According to r2SCAN+U, Li2AgVCl6 [R3, No. 146] has a density-of-states mass of conduction electrons of 3.5 m₀, an effective density of states at the conduction band edge at room temperature of 1.7e+20 per cm³, an energy offset of the next same-spin conduction band of 1.47 eV, a separation between the spin-up and spin-down conduction band minima of 1.26 eV, a hole effective mass of 6.3 m₀ and a mdh* of 9.7 m₀. According to r2SCAN, Nd4Si3S12 [R3c, No. 161] has a density-of-states mass of conduction electrons of 2.7 m₀, an effective density of states at the conduction band edge at room temperature of 1.1e+20 per cm³, a splitting between the lowest and second-lowest conduction bands of 0.36 eV, a hole effective mass of 2.7 m₀, a mdh* of 3.2 m₀ and an effective density of states at the valence band edge at room temperature of 1.5e+20 per cm³.